Computed values

ordered Hf0.25Zr0.75O2 (No. 115) / PET-OMat-S+D3(BJ) (machine-learned potential) / cell volume V (12 atoms): 134.8 Å³
ordered Mg0.5Hg0.5Se (No. 122) / HSE06 / volume of the unit cell (16 atoms): 445.4 Å³ / volume per atom: 27.84 Å³
α-MoB2 (No. 191) / HISS / cell volume: 25.48 Å³ / number of formula units Z: 1
Al5P3Sb2 (No. 160) / PBE / volume of the unit cell (hexagonal axes): 729.9 Å³ / number of formula units Z: 3
Th4As3S (No. 13) / r2SCAN / unit cell volume: 419.8 Å³ / number of formula units Z: 2
PbTe (Pm-3m) / MACE-MPA-0 (machine-learned potential) / conventional cell volume (2 atoms): 63.99 Å³
Al2GaSb3 (No. 156) / SCAN+rVV10 / volume of the unit cell (6 atoms): 173.7 Å³
LaSr3 (No. 187) / r2SCAN / cell volume V: 204.3 Å³ / number of atoms in the cell: 4 / volume per atom: 51.07 Å³